Computed values

r²SCAN run on La2ScPd9 (P4/mmm) finished: absolute value of the nuclear quadrupole coupling constant of scandium = 0.745 MHz, highest Sc NQR frequency = 0.160 MHz
SOGGA11 run on NiMnPt2Co4Cu4 (I4/mmm, #139) finished: average DOS within approximately ±0.4 eV of the Fermi level = 1.062 states/eV per atom, spin polarisation in the vicinity of the Fermi level = -61.47 %, highest spin magnetic moment among all atomic sites = 3.606 Bohr magnetons
r²SCAN run on Al3GaN3As (P3m1, #156), (0001) plane strained biaxially by -1.6% finished: lowest zone-centre optic mode frequency (negative when imaginary) = 69.94 cm^-1
r²SCAN run on Sc4NiRu (P4/mmm) finished: plasma frequency ω_p = 2.50 eV, rms band velocity at the Fermi level = 3.14 ×10⁵ m/s, bulk resistivity × electron mean free path = 27.2 ×10⁻¹⁶ Ω m², min. plasma freq. = 1.96 eV, maximum plasma energy ħω_p = 2.73 eV, product of resistivity and electron mean free path along the most favourable axis = 23.6 ×10⁻¹⁶ Ω m²